PBEsol gives InCuSSe [I2_12_12_1, #24] (under uniaxial strain of -2.25% in the [001] direction) (remark: without LO-TO splitting) a highest phonon wavenumber at q = 0 (without LO–TO splitting) of 299 cm⁻¹.

LDA gives C4OS5 [Pc, #7] (8 GPa) a calculated band gap Eg of 1.08 eV.

r2SCAN+U predicts that RuNiCaO6 [C2, #5] has a density of 4.58 g cm⁻³.

r2SCAN+rVV10 gives TlHoS2 [R-3m] (at 300 K) a frequency ω at which the normalized cumulative κL of 100 nm grains reaches 50% of 82 cm⁻¹ and a frequency ω at which the normalized cumulative κL of 100 nm grains reaches 90% of 193 cm⁻¹.

r2SCAN+rVV10 predicts that amorphous SiLaAlOxNy (Si:La:Al = 52:35:13, O:N = 63:37) (remark: a learned potential made the glass) has an electronic dielectric constant of 3.74 and a static dielectric constant ε0 of 13.7.

r2SCAN gives K4Rb2O [P2_1/m, #11] a ΔHf of -0.50 eV per atom.

a dielectric-dependent hybrid + SOC gives the β-(In0.125Ga0.875)2O3/β-Al0.25In0.25Ga1.5O3 heterojunction, strained to β-Ga2O3 (010) (remark: this method failed a lab check: barrier for holes) a VBM of β-(In0.125Ga0.875)2O3 relative to β-Al0.25In0.25Ga1.5O3 of -0.047 eV.

r2SCAN+rVV10 predicts that CdEu2As2 [Cmc2_1, #36] has a (ρλ)_max (worst transport axis) of 815 ×10⁻¹⁶ Ω m² and a current spin polarization of 100 %.

r2SCAN gives SnAu4Mn [P4/mmm, #123] a partial DOS of Mn 3d states at EF per eV and Mn atom of 0.22, a partial DOS of Au 5d states at EF per eV and Au atom of 0.059, a partial DOS of Sn 5s states at EF per eV and Sn atom of 0.12 and a partial DOS of Sn 5p states at EF per eV and Sn atom of 0.35.

r2SCAN+U gives TlMnP3O9 [Pnma] a magnitude of the Mn spin magnetic moment with spin-orbit coupling of 4.26 μ_B.

r2SCAN predicts that InO2H [Pmn2_1, #31] (remark: signs depend on the cell's orientation) has a piezoelectric constant d15 of -3.8 pC/N, a piezoelectric constant d24 of 2.5 pC/N, a piezoelectric constant d31 of -1.4 pC/N, a piezoelectric constant d32 of 1.1 pC/N and a piezoelectric constant d33 of 5.0 pC/N.

r2SCAN gives the (100) facet of SnPt5Si [P4/mmm, #123] (terminated by half a plane of Pt2Sn over Pt3Si) an outward relaxation of surface Pt atoms relative to the slab center of -0.23 Å and an outward relaxation of surface Sn atoms relative to the slab center of -0.17 Å.

r2SCAN gives the (101) facet of Al8Fe4Dy [I4/mmm, #139] (terminated by DyFe2Al2 over Al) a workfunction of 3.89 eV.

HSE06 gives N incorporated on the Se sublattice (NSe) in AgYBaSe3 [Cmcm, #63] (4c lattice site at (0, 0.08, 0.25) in reduced coordinates) (remark: further charges may be stable) a trap level Et − Ev (2+/1-) of 0.04 eV and a trap depth Ec − Et (2+/1-) of 2.03 eV.

r2SCAN predicts that AlFe5Hf2B2 [P4/mbm, #127] has an average Hf Bader charge of 1.60 e, an average Fe Bader charge of -0.56 e, an average Al Bader charge of 1.33 e and an average B Bader charge of -0.87 e.

r2SCAN predicts that Ga4ZnRh3Sr2 [P-4m2, #115] has a bulk elastic modulus of 93 GPa.

r2SCAN+rVV10 gives TaTe4I [P-1, #2] a monolayer electron affinity of 4.61 eV, a layer thickness z_max − z_min from atomic coordinates of 4.49 Å, a basal spacing of the crystal of 6.83 Å and a minimum interlayer atom–atom distance of 3.82 Å.

PBEsol gives the (010) facet of Ga2LaSr [P2_1/m, #11] (10.8 Å slab) an average DOS within approximately ±0.2 eV of the Fermi level of 1.023 states/eV per atom.

r2SCAN+U gives Co2AgAc3O9 [Cc, #9] a shortest Co–O bond length of 1.89 Å, a shortest Ag–O bond length of 2.12 Å and a shortest Ac–O bond length of 2.49 Å.

HSE06 predicts that B2 CoTi [Pm-3m, #221] has an atomic volume of 13.8 Å³/atom.

r2SCAN+rVV10 gives Bi2MnSe4 [C2/m] a max. phonon frequency of 225 cm⁻¹, a maximum longitudinal phonon frequency at the Gamma point of 225 cm⁻¹, a mean vibrational frequency of 112 cm⁻¹, a first-moment Debye temperature of 215 K, a largest phonon band gap of 18 cm⁻¹ and a zero-point energy (ZPE) of 20.8 meV atom⁻¹.

r2SCAN+U gives FeMn2Sr3O9 [P-3m1, #164] (absolute temperature 300 K) (remark: metallic, and in good metals electrons carry most of the heat; the lattice part leaves out scattering by electrons, so may be too high) a lattice thermal conductivity (κl) along [100] of 6.1 W/m·K, a lattice thermal conductivity along [010] of 6.1 W/m·K and a lattice thermal conductivity κl in the c direction of 5.6 W/m·K.

HSE03 predicts that MoWS3Te [P3m1, #156] has a calculated smallest direct gap of 0.865 eV.

r2SCAN+U gives WCoLaNaO6 [P2_1, #4] a ΔHf of -2.53 eV per atom.

HSE06 + SOC predicts that mobile electrons in BeO [P4_2/mnm, #136] has a S (300 K, doping 1e+18 cm⁻³) of -422 uV/K, a S (300 K, doping 1e+19 cm⁻³) of -230 uV/K and a S (300 K, doping 1e+20 cm⁻³) of -78 uV/K.

r2SCAN gives BiIn [P4/nmm, #129] (under biaxial strain of +1.6% in the (001) plane) (remark: doubtful: it relaxed to a cell whose proportions differ from the given one's by over 8%) a frequency of the lowest Γ-point optical mode (negative values denote imaginary frequencies) of 39.10 cm⁻¹.

r2SCAN+U gives MnP3O9 [P2_12_12_1, #19] an electron effective mass along [010] of 5.3 m0.

HSE06 + SOC gives hole carriers in WSeS [P-3m1, #164] a maximum S²σ/τ at 300 K for abs(S) ≥ 100 μV/K of 3.5 ×10¹⁰ W/(m K² s), a maximum S²σ/τ at 600 K for abs(S) ≥ 100 μV/K of 8.6 ×10¹⁰ W/(m K² s) and a maximum S²σ/τ at 900 K for abs(S) ≥ 100 μV/K of 22 ×10¹⁰ W/(m K² s).

r2SCAN predicts that PtLa3Si2 [Pnma, #62] has a Fermi-level density of states of 0.46 per eV per atom.

PET-OMat-S (machine-learned potential) predicts that ZnAuAg3 [C2/c, #15] has a shear modulus (VRH average) of 16.76 GPa, a Young's modulus (Voigt–Reuss–Hill average) of 47.45 GPa, a νH of 0.416, a longitudinal sound speed in the polycrystalline material of 3.209 km/s, a transverse sound velocity vt of the polycrystalline aggregate of 1.219 km/s and a Debye temperature ΘD from the average sound velocity of 159.3 K.

PBEsol predicts that Mn4GeTe5 [R-3m, #166] (remark: not the ground state) has a net spin moment of 1.79 μB/atom.

r2SCAN gives RuCo3Hf4 [I4/mmm, #139] an unscreened plasma energy of the conduction electrons of 3.94 eV, a lowest unscreened intraband plasma energy over electric-field directions of 3.71 eV, an energy of the lowest plasmon mode of 16.30 eV, a solar absorptance of an opaque sample of 50 %, a visible light transmittance of a 10 nm film of 25 % and a hyperbolic window width of 0.00 eV.